According to r2SCAN+rVV10, amorphous Ti59Al29Ta12 oxide (remark: a learned potential made the glass) has an average Born effective charge of Al of 3.26 e, an average Born effective charge of O of -2.36 e, an average Born effective charge of Ta of 5.89 e and an average Born effective charge of Ti of 4.86 e.